Simulation summary

Q: What does r2SCAN + spin-orbit coupling give for Co5PdS8 in F-43m, no. 216?
A: The μ_orb of Pd (spins ∥ a) is 0.023 μ_B.

Task: estimate the r2SCAN + spin-orbit coupling result for WCo3Ni4 in I4/mmm, no. 139.
Answer: orbital magnetic moment of nickel with spins along c 0.033 μ_B and μ_orb of Ni (spins ∥ a) 0.030 μ_B

Q: What does r2SCAN + spin-orbit coupling give for TiV6Cr2 in C2/m, no. 12?
A: The Ti orbital magnetic moment (spin quantization axis along b) is -0.001 μ_B, the Cr orbital magnetic moment (spin quantization axis along b) is -0.005 μ_B, the μ_orb of Ti (spins ∥ [203]) is -0.003 μ_B and the μ_orb of Cr (spins ∥ [203]) is -0.005 μ_B.

Task: estimate the r2SCAN + spin-orbit coupling result for Y2Cr2O7 in I4_1/a, no. 88.
Answer: orbital magnetic moment of chromium with spins along c -0.031 μ_B

Q: What does r2SCAN + spin-orbit coupling give for Ni2Rh4Zn in C2/m, no. 12?
A: The Ni orbital magnetic moment (spin quantization axis along b) is 0.055 μ_B.

Task: estimate the r2SCAN + spin-orbit coupling result for SrLaMg2Co in P4/mmm, no. 123.
Answer: μ_orb of Co (spins ∥ a) 0.031 μ_B

Q: What does r2SCAN + spin-orbit coupling give for MgCrIr4Ga2 in P4/mmm, no. 123?
A: The orbital magnetic moment of chromium with spins along c is 0.053 μ_B and the μ_orb of Cr (spins ∥ a) is 0.042 μ_B.

Task: estimate the r2SCAN + spin-orbit coupling result for Hf2FeRu in P4/mmm, no. 123.
Answer: orbital magnetic moment of iron with spins along c 0.017 μ_B

Q: What does r2SCAN + spin-orbit coupling give for Nb2VFe in P4/mmm?
A: The orbital magnetic moment of niobium with spins along c is -0.007 μ_B, the orbital magnetic moment of iron with spins along c is 0.035 μ_B, the μ_orb of Nb (spins ∥ a) is -0.008 μ_B and the μ_orb of V (spins ∥ a) is -0.020 μ_B.

Task: estimate the r2SCAN + spin-orbit coupling result for VFeCo2 in P4/mmm, no. 123.
Answer: orbital magnetic moment of vanadium with spins along c -0.021 μ_B, orbital magnetic moment of cobalt with spins along c 0.055 μ_B, μ_orb of V (spins ∥ a) -0.019 μ_B and μ_orb of Co (spins ∥ a) 0.050 μ_B

Q: What does r2SCAN + spin-orbit coupling give for VFeAl in I4mm, no. 107?
A: The orbital magnetic moment of vanadium with spins along c is -0.011 μ_B and the μ_orb of V (spins ∥ a) is -0.012 μ_B.

Q: What does r2SCAN + spin-orbit coupling give for TiVAs2 in P-3m1?
A: The μ_orb of V (spins ∥ a) is -0.027 μ_B.

Q: What does r2SCAN + spin-orbit coupling give for Nb4MnSi in P4/mcc, no. 124?
A: The orbital magnetic moment of niobium with spins along c is -0.002 μ_B and the μ_orb of Nb (spins ∥ a) is -0.002 μ_B.

Q: What does r2SCAN + spin-orbit coupling give for V2FeCoIr2Al2 in P-4m2, no. 115?
A: The μ_orb of V (spins ∥ a) is 0.003 μ_B.

Q: What does r2SCAN + spin-orbit coupling give for HfMn2SiC in Cmcm, no. 63?
A: The μ_orb of Hf (spins ∥ a) is -0.002 μ_B.

Task: estimate the r2SCAN + spin-orbit coupling result for W3FeB3 in Cmcm, no. 63.
Answer: μ_orb of Fe (spins ∥ a) 0.137 μ_B and Fe orbital magnetic moment (spin quantization axis along b) 0.080 μ_B